Q: What does r2SCAN give for MnTl2SiS4 [I-42m]?
A: The cell volume (16 atoms) is 384.6 Å³ and the volume per atom is 24.03 Å³.

Q: What does MACE-MPA-0 (machine-learned potential) give for SnC7 [Pmm2]?
A: The cell volume (8 atoms) is 60.97 Å³.

Q: What does vdW-DF3-opt2 give for W3Ti2V [P4/mmm]?
A: The cell volume is 91.59 Å³ and the number of formula units Z is 1.

Q: What does r2SCAN give for Al4Ni [I4/mmm]?
A: The cell volume is 142.7 Å³ and the number of atoms in the cell is 10.

Q: What does r2SCAN give for PbZrF6 [Fm-3m]?
A: The cell volume is 715.2 Å³ and the number of formula units Z is 4.

Q: What does PBEsol give for Si4C3Ge [Pmc21]?
A: The cell volume is 198.6 Å³ and the number of formula units Z is 2.

Q: What does r2SCAN+rVV10 give for La4Y2Pb2C [I4/mmm]?
A: The cell volume (18 atoms) is 502.6 Å³.

Q: What does r2SCAN give for AlIrMgLi [P4/nmm]?
A: The cell volume is 117.0 Å³ and the number of formula units Z is 2.